Crystal	Symmetry	Method	Result
TaNiIrPt	I-4m2, tetragonal	r2SCAN	ρλ along the worst axis 14.0 ×10⁻¹⁶ Ω m²
NbPd6In	P4/mmm	r2SCAN	ρλ along the worst axis 51.1 ×10⁻¹⁶ Ω m²
Sr2Pd3CuGa4	P-4m2	r2SCAN	ρλ along the worst axis 23.6 ×10⁻¹⁶ Ω m²
Ba₈IrF₂	C2/m, monoclinic	r2SCAN+rVV10	ρλ along the worst axis 77.2 ×10⁻¹⁶ Ω m²; transport spin polarization Pt 17 %
CaLaPtSi₃	Fmmm, orthorhombic	r2SCAN	ρλ along the worst axis 91.2 ×10⁻¹⁶ Ω m²
SrScIn₂	P4/mmm, tetragonal	r2SCAN	ρλ along the worst axis 21.5 ×10⁻¹⁶ Ω m²
W₂Fe₃Co	P6₃/mmc, hexagonal	r2SCAN	ρλ along the worst axis 19.6 ×10⁻¹⁶ Ω m²; transport spin polarization Pt 10 %
Ti3AuO	Cmcm	r2SCAN	ρλ along the worst axis 42.7 ×10⁻¹⁶ Ω m²
SrPd₂In₄	Pnma, orthorhombic	r2SCAN	ρλ along the worst axis 36.4 ×10⁻¹⁶ Ω m²
Gd₂Rh₅B₄	Fmmm, orthorhombic	r2SCAN	ρλ along the worst axis 33.6 ×10⁻¹⁶ Ω m²; transport spin polarization Pt 34 %
CoNi5Pt2	C2/m	r2SCAN	ρλ along the worst axis 9.96 ×10⁻¹⁶ Ω m²; transport spin polarization Pt 55 %
CuNb₂Te₄	C2/m, monoclinic	r2SCAN	ρλ along the worst axis 46.8 ×10⁻¹⁶ Ω m²
Ag5Au3	Cmmm	r2SCAN	ρλ along the worst axis 10.6 ×10⁻¹⁶ Ω m²
Ca₂Y₃Pt₂	C2/m, monoclinic	r2SCAN	ρλ along the worst axis 53.6 ×10⁻¹⁶ Ω m²
Ba3Pd3Au	C2/m	r2SCAN	ρλ along the worst axis 85.0 ×10⁻¹⁶ Ω m²
La4SeS3	Cmmm	r2SCAN+rVV10	ρλ along the worst axis 20.9 ×10⁻¹⁶ Ω m²